{"formula": "orthorhombic NaLiY2F8", "sg": "Cmcm", "case": "electrons in the conduction band", "xc": "HSE06 with spin–orbit coupling", "Seebeck coefficient S at T = 900 K and doping concentration 1e+18 cm⁻³ [μV/K]": -579, "Seebeck coefficient S at T = 900 K and doping concentration 1e+19 cm⁻³ [μV/K]": -382, "Seebeck coefficient S at T = 900 K and doping concentration 1e+20 cm⁻³ [μV/K]": -195, "Seebeck coefficient S at T = 900 K and doping concentration 1e+21 cm⁻³ [μV/K]": -54}
{"formula": "monoclinic GaAlO3", "case": "electrons in the conduction band", "xc": "HSE06 with spin–orbit coupling", "Seebeck coefficient S at T = 900 K and doping concentration 1e+18 cm⁻³ [μV/K]": -502, "Seebeck coefficient S at T = 900 K and doping concentration 1e+19 cm⁻³ [μV/K]": -306, "Seebeck coefficient S at T = 900 K and doping concentration 1e+20 cm⁻³ [μV/K]": -131}
{"formula": "tetragonal Pb3Ti2O7", "sg": "I4/mmm", "case": "electrons in the conduction band", "xc": "r2SCAN with spin–orbit coupling", "Seebeck coefficient S at T = 900 K and doping concentration 1e+18 cm⁻³ [μV/K]": -670, "Seebeck coefficient S at T = 900 K and doping concentration 1e+19 cm⁻³ [μV/K]": -471, "Seebeck coefficient S at T = 900 K and doping concentration 1e+20 cm⁻³ [μV/K]": -274, "Seebeck coefficient S at T = 900 K and doping concentration 1e+21 cm⁻³ [μV/K]": -99}
{"formula": "orthorhombic CaMg2ZnF8", "sg": "Cmmm", "case": "free holes", "xc": "r2SCAN with spin–orbit coupling", "Seebeck coefficient S at T = 900 K and doping concentration 1e+18 cm⁻³ [μV/K]": 890, "Seebeck coefficient S at T = 900 K and doping concentration 1e+19 cm⁻³ [μV/K]": 692, "Seebeck coefficient S at T = 900 K and doping concentration 1e+20 cm⁻³ [μV/K]": 494, "Seebeck coefficient S at T = 900 K and doping concentration 1e+21 cm⁻³ [μV/K]": 295}
{"formula": "scheelite-type CaMoO4", "sg": "I41/a", "case": "holes", "xc": "r2SCAN with spin–orbit coupling", "Seebeck coefficient S at T = 900 K and doping concentration 1e+18 cm⁻³ [μV/K]": 850, "Seebeck coefficient S at T = 900 K and doping concentration 1e+19 cm⁻³ [μV/K]": 652, "Seebeck coefficient S at T = 900 K and doping concentration 1e+20 cm⁻³ [μV/K]": 453, "Seebeck coefficient S at T = 900 K and doping concentration 1e+21 cm⁻³ [μV/K]": 256}
{"formula": "tetragonal La2Cu2O2TeSe", "sg": "P4mm", "case": "free holes", "xc": "HSE06 with spin–orbit coupling", "Seebeck coefficient S at T = 900 K and doping concentration 1e+18 cm⁻³ [μV/K]": 633, "Seebeck coefficient S at T = 900 K and doping concentration 1e+19 cm⁻³ [μV/K]": 436, "Seebeck coefficient S at T = 900 K and doping concentration 1e+20 cm⁻³ [μV/K]": 249, "Seebeck coefficient S at T = 900 K and doping concentration 1e+21 cm⁻³ [μV/K]": 112}
{"formula": "monoclinic Pb2(SeO4)F2", "sg": "C2/c", "case": "electrons in the conduction band", "xc": "r2SCAN with spin–orbit coupling", "Seebeck coefficient S at T = 900 K and doping concentration 1e+18 cm⁻³ [μV/K]": -744, "Seebeck coefficient S at T = 900 K and doping concentration 1e+19 cm⁻³ [μV/K]": -545, "Seebeck coefficient S at T = 900 K and doping concentration 1e+20 cm⁻³ [μV/K]": -349, "Seebeck coefficient S at T = 900 K and doping concentration 1e+21 cm⁻³ [μV/K]": -161}
{"formula": "monoclinic Sr2Al2SiO7", "sg": "P21", "case": "electrons in the conduction band", "xc": "r2SCAN with spin–orbit coupling", "Seebeck coefficient S at T = 900 K and doping concentration 1e+18 cm⁻³ [μV/K]": -533, "Seebeck coefficient S at T = 900 K and doping concentration 1e+19 cm⁻³ [μV/K]": -336, "Seebeck coefficient S at T = 900 K and doping concentration 1e+20 cm⁻³ [μV/K]": -155}
{"formula": "monoclinic tin(II) phenylphosphonate", "sg": "Cc", "case": "free holes", "xc": "r2SCAN with spin–orbit coupling", "remark": "The holes are so heavy that they may hop rather than move in bands, which the calculation assumes", "Seebeck coefficient S at T = 900 K and doping concentration 1e+18 cm⁻³ [μV/K]": 801, "Seebeck coefficient S at T = 900 K and doping concentration 1e+19 cm⁻³ [μV/K]": 603, "Seebeck coefficient S at T = 900 K and doping concentration 1e+20 cm⁻³ [μV/K]": 404, "Seebeck coefficient S at T = 900 K and doping concentration 1e+21 cm⁻³ [μV/K]": 203}
{"formula": "Cu2In2Te3S", "sg": "C2", "case": "holes", "xc": "HSE06 with spin–orbit coupling", "Seebeck coefficient S at T = 900 K and doping concentration 1e+18 cm⁻³ [μV/K]": 575, "Seebeck coefficient S at T = 900 K and doping concentration 1e+19 cm⁻³ [μV/K]": 428, "Seebeck coefficient S at T = 900 K and doping concentration 1e+20 cm⁻³ [μV/K]": 244, "Seebeck coefficient S at T = 900 K and doping concentration 1e+21 cm⁻³ [μV/K]": 106}
{"formula": "rhombohedral Bi2Sb2Te3Se3", "sg": "R3m", "case": "free holes", "xc": "r2SCAN with spin–orbit coupling", "remark": "The undoped crystal's own electrons and holes change the coefficient by 10 μV/K or more up to 10¹⁹ per cm³ at 300 K, up to 10²⁰ at 600 K and up to 10²⁰ at 900 K, and the second set's often at heavier doping and lower temperature too. Those values hang on the gap, and on giving electrons and holes the same relaxation time. r2SCAN usually makes a gap too narrow. HSE06 gives these bands a gap of 0.06 eV", "Seebeck coefficient S at T = 900 K and doping concentration 1e+20 cm⁻³ [μV/K]": 164, "Seebeck coefficient S at T = 900 K and doping concentration 1e+21 cm⁻³ [μV/K]": 106}
{"formula": "CsCeCuS3", "sg": "Cmcm", "case": "electrons", "xc": "r2SCAN with spin–orbit coupling", "remark": "The undoped crystal's own electrons and holes change the coefficient by 10 μV/K or more up to 10¹⁹ per cm³ at 600 K and up to 10²⁰ at 900 K, and the second set's often at heavier doping and lower temperature too. Those values, of which some even have their sign reversed, hang on the gap, and on giving electrons and holes the same relaxation time. r2SCAN usually makes a gap too narrow; The electrons are so heavy that they may hop rather than move in bands, which the calculation assumes", "Seebeck coefficient S at T = 900 K and doping concentration 1e+18 cm⁻³ [μV/K]": 438, "Seebeck coefficient S at T = 900 K and doping concentration 1e+19 cm⁻³ [μV/K]": 419, "Seebeck coefficient S at T = 900 K and doping concentration 1e+21 cm⁻³ [μV/K]": -316}